Calculated properties

[r²SCAN + spin-orbit coupling] CsCl-type thallium(I) iodide, hole carriers (remark: The undoped crystal's own electrons and holes change the coefficient by 10 μV/K or more up to 10¹⁸ per cm³ at 900 K, and the second set's often at heavier doping and lower temperature too. Those values hang on the gap, and on giving electrons and holes the same relaxation time. r2SCAN usually makes a gap too narrow. HSE06 gives these bands a gap of 1.26 eV): largest ratio of power factor to scattering time at 300 K = 82 ×10¹⁰ W/(m K² s), largest ratio of power factor to scattering time at 600 K = 130 ×10¹⁰ W/(m K² s), largest ratio of power factor to scattering time at 900 K = 160 ×10¹⁰ W/(m K² s)
[r²SCAN + spin-orbit coupling] monoclinic zinc tungstate, conduction-band electrons: largest ratio of power factor to scattering time at 300 K = 5.4 ×10¹⁰ W/(m K² s), largest ratio of power factor to scattering time at 600 K = 15 ×10¹⁰ W/(m K² s), largest ratio of power factor to scattering time at 900 K = 21 ×10¹⁰ W/(m K² s)
[r²SCAN + spin-orbit coupling] orthorhombic calcium hafnate, conduction-band electrons: largest ratio of power factor to scattering time at 300 K = 9.0 ×10¹⁰ W/(m K² s), largest ratio of power factor to scattering time at 600 K = 32 ×10¹⁰ W/(m K² s), largest ratio of power factor to scattering time at 900 K = 56 ×10¹⁰ W/(m K² s)
[HSE06 + spin-orbit coupling] Cu2SiSe2S (Cmc21), conduction-band electrons: largest ratio of power factor to scattering time at 300 K = 13 ×10¹⁰ W/(m K² s), largest ratio of power factor to scattering time at 600 K = 33 ×10¹⁰ W/(m K² s), largest ratio of power factor to scattering time at 900 K = 46 ×10¹⁰ W/(m K² s)
[HSE06 + spin-orbit coupling] Sr4MgSi2N6 (Fddd), electrons: largest ratio of power factor to scattering time at 300 K = 4.7 ×10¹⁰ W/(m K² s), largest ratio of power factor to scattering time at 600 K = 9.8 ×10¹⁰ W/(m K² s), largest ratio of power factor to scattering time at 900 K = 15 ×10¹⁰ W/(m K² s)
[r²SCAN + spin-orbit coupling] RhSiTe (P21/c), conduction-band electrons (remark: The undoped crystal's own electrons and holes change the coefficient by 10 μV/K or more up to 10¹⁸ per cm³ at 600 K and up to 10¹⁹ at 900 K, and the second set's often at heavier doping and lower temperature too. Those values, of which some even have their sign reversed, hang on the gap, and on giving electrons and holes the same relaxation time. r2SCAN usually makes a gap too narrow. HSE06 gives these bands a gap of 0.95 eV): largest ratio of power factor to scattering time at 300 K = 23 ×10¹⁰ W/(m K² s), largest ratio of power factor to scattering time at 600 K = 59 ×10¹⁰ W/(m K² s), largest ratio of power factor to scattering time at 900 K = 82 ×10¹⁰ W/(m K² s)
[HSE06 + spin-orbit coupling] NbOI3 (niobium oxide triiodide) (C2), hole carriers: largest ratio of power factor to scattering time at 300 K = 13 ×10¹⁰ W/(m K² s), largest ratio of power factor to scattering time at 600 K = 22 ×10¹⁰ W/(m K² s), largest ratio of power factor to scattering time at 900 K = 28 ×10¹⁰ W/(m K² s)
[r²SCAN + spin-orbit coupling] elpasolite YNaCs2Br6, conduction-band electrons: largest ratio of power factor to scattering time at 300 K = 18 ×10¹⁰ W/(m K² s), largest ratio of power factor to scattering time at 600 K = 29 ×10¹⁰ W/(m K² s), largest ratio of power factor to scattering time at 900 K = 31 ×10¹⁰ W/(m K² s)
[r²SCAN + spin-orbit coupling] Sn2CaF6 (P-1), conduction-band electrons: largest ratio of power factor to scattering time at 300 K = 8.6 ×10¹⁰ W/(m K² s), largest ratio of power factor to scattering time at 600 K = 22 ×10¹⁰ W/(m K² s), largest ratio of power factor to scattering time at 900 K = 33 ×10¹⁰ W/(m K² s)
[HSE06 + spin-orbit coupling] Sr3Se2S (Immm), conduction-band electrons: largest ratio of power factor to scattering time at 300 K = 10 ×10¹⁰ W/(m K² s), largest ratio of power factor to scattering time at 600 K = 27 ×10¹⁰ W/(m K² s), largest ratio of power factor to scattering time at 900 K = 48 ×10¹⁰ W/(m K² s)
[r²SCAN + spin-orbit coupling] Al4Sb3As (P-43m), hole carriers (remark: The undoped crystal's own electrons and holes change the coefficient by 10 μV/K or more up to 10¹⁸ per cm³ at 900 K, and the second set's often at heavier doping and lower temperature too. Those values hang on the gap, and on giving electrons and holes the same relaxation time. r2SCAN usually makes a gap too narrow. HSE06 gives these bands a gap of 1.23 eV): maximum power factor divided by relaxation time at 600 K with a Seebeck coefficient magnitude of at least 100 μV/K = 20 ×10¹⁰ W/(m K² s), maximum power factor divided by relaxation time at 900 K with a Seebeck coefficient magnitude of at least 100 μV/K = 43 ×10¹⁰ W/(m K² s)
[HSE06 + spin-orbit coupling] ScAgSrTe3 (P21/m), conduction-band electrons: largest ratio of power factor to scattering time at 300 K = 4.7 ×10¹⁰ W/(m K² s), largest ratio of power factor to scattering time at 600 K = 11 ×10¹⁰ W/(m K² s), largest ratio of power factor to scattering time at 900 K = 16 ×10¹⁰ W/(m K² s)